DFT results

formula; symmetry; case; method; result
LiPr2OsO6; P21/c; 189Os Mössbauer spectrum; DFT-r2SCAN; isomer shift δ at the Os site referred to the iridium-189 source -0.23 mm/s
OsVLiGe; F-43m, #216; 189Os Mössbauer spectrum; DFT-r2SCAN; "isomer shift δ at the Os site referred to the iridium-189 source -0.52 mm/s; signed quadrupole coupling constant (QCC) of Os 0.00 mm/s"